Simulation summary

We ran r2SCAN+U on triclinic NdCr19O48 in P1 and found that its E_f is -1.9 eV atom⁻¹.
We ran LDA on rhombohedral InGa2BAs4 in R3m (remark: doubtful: it includes the strain energy of another functional's geometry) and found that its E_f is 0.0 eV atom⁻¹.